Computed values

DFT-r2SCAN predicts that TaFe2Ni9 (P4/mmm, #123) has a formation enthalpy of -0.2 eV per atom.
DFT-r2SCAN predicts that Ba2Pd4GeSb3 (P-4m2) has a formation enthalpy of -0.8 eV per atom.
DFT-r2SCAN predicts that Cs3Pu2O7 (I4/mmm, #139) has a formation enthalpy of -2.5 eV per atom.
vdW-DF gives BaGa3Al (I4mm, #107) (remark: doubtful: it includes the strain energy of another functional's geometry) a formation enthalpy of -0.4 eV per atom.
r2SCAN+rVV10 predicts that cesium auride oxide (P6_3/mmc, #194) has a formation enthalpy of -0.9 eV per atom.
DFT-r2SCAN gives Co3FeO4 (Pm-3m) a formation enthalpy of -1.1 eV per atom.
DFT-r2SCAN gives Sr5Au2Bi (I4/mcm, #140) a formation enthalpy of -0.8 eV per atom.
DFT-r2SCAN predicts that platinum digermanide (Fm-3m, #225) has a formation enthalpy of -0.3 eV per atom.
r2SCAN+rVV10 predicts that Y2GaSe (P6_3/mmc, #194) has a formation enthalpy of -1.3 eV per atom.
DFT-r2SCAN gives MgFe3C (R-3m, #166) a formation enthalpy of 0.1 eV per atom.
optPBE-vdW gives PtCu15 (P-6m2, #187) a formation enthalpy of 0.0 eV per atom.
DFT-r2SCAN gives CuCoS2 (R-3m, #166) a formation enthalpy of -0.4 eV per atom.
DFT-r2SCAN predicts that CaAg2V4O12 (P4/nbm, #125) has a formation enthalpy of -2.3 eV per atom.
r2SCAN+D3(BJ)-ATM gives Tl2BaPtO4 (I-4m2, #119) a formation enthalpy of -1.2 eV per atom.
r2SCAN+rVV10 gives rhenium tetraboride (P6_3/mmc, #194) a formation enthalpy of -0.2 eV per atom.
optB88-vdW gives ordered Cs2Te0.5Se0.5S2 (Cm, #8) a formation enthalpy of -1.0 eV per atom.